Simulation summary

Y₆CSe₅ in C2/m; r²SCAN; ratio of absorption cross-section to particle volume for a small sphere suspended in water at wavelengths of 400 to 700 nm 20 μm²/μm³; ratio of absorption cross-section to particle volume for a small sphere suspended in water at wavelengths of 700 to 1350 nm 19 μm²/μm³
Y4BCl5 in C2/m; r2SCAN+rVV10; ratio of absorption cross-section to particle volume for a small sphere suspended in water at wavelengths of 400 to 700 nm 18 μm²/μm³; ratio of absorption cross-section to particle volume for a small sphere suspended in water at wavelengths of 700 to 1350 nm 11 μm²/μm³